First-principles data

r2SCAN meta-GGA gives Fe2MnGe in P4/mmm, No. 123 a distance to the convex hull of 34 meV atom⁻¹, an E_coh of 4.20 eV/atom, a D(EF) of 0.40 per eV per atom, an unrenormalized Sommerfeld coefficient γ0 of 3.76 mJ/(mol K²) and a ρ of 8.09 g/cm³.
r2SCAN meta-GGA gives Ba3ZrOs2O9 in P63/mmc, No. 194 a distance to the convex hull of 12 meV atom⁻¹, an E_coh of 6.09 eV/atom, a D(EF) of 0.45 per eV per atom, an unrenormalized Sommerfeld coefficient γ0 of 15.8 mJ/(mol K²), a ρ of 8.14 g/cm³ and an E_form (SOC) of -2.527 eV/atom.